Calculated properties

crystal  symmetry  case  theory  remark  result
TaBaSbO6  P-31c  mobile holes (h⁺)  r2SCAN + SOC  -  (S²σ/τ)_max at T = 300 K 9.2 ×10¹⁰ W/(m K² s); (S²σ/τ)_max at T = 600 K 14 ×10¹⁰ W/(m K² s); (S²σ/τ)_max at T = 900 K 15 ×10¹⁰ W/(m K² s)
antifluorite Li2Te  Fm-3m  electrons  r2SCAN + SOC  -  (S²σ/τ)_max at T = 300 K 7.9 ×10¹⁰ W/(m K² s); (S²σ/τ)_max at T = 600 K 22 ×10¹⁰ W/(m K² s); (S²σ/τ)_max at T = 900 K 40 ×10¹⁰ W/(m K² s)
Be2Ge2As3P  C2  electrons  r2SCAN + SOC  The undoped crystal's own electrons and holes change the coefficient by 10 μV/K or more up to 10¹⁸ per cm³ at 900 K, and the second set's often at heavier doping and lower temperature too. Those values hang on the gap, and on giving electrons and holes the same relaxation time. r2SCAN usually makes a gap too narrow. HSE06 gives these bands a gap of 1.24 eV  highest power factor normalised by the relaxation time at 300 K with a Seebeck coefficient of magnitude no less than 100 microvolts per K 5.0 ×10¹⁰ W/(m K² s); highest power factor normalised by the relaxation time at 600 K with a Seebeck coefficient of magnitude no less than 100 microvolts per K 19 ×10¹⁰ W/(m K² s)
K2S3  Cmc21  electrons  r2SCAN + SOC  -  (S²σ/τ)_max at T = 300 K 6.8 ×10¹⁰ W/(m K² s); (S²σ/τ)_max at T = 600 K 19 ×10¹⁰ W/(m K² s); (S²σ/τ)_max at T = 900 K 31 ×10¹⁰ W/(m K² s)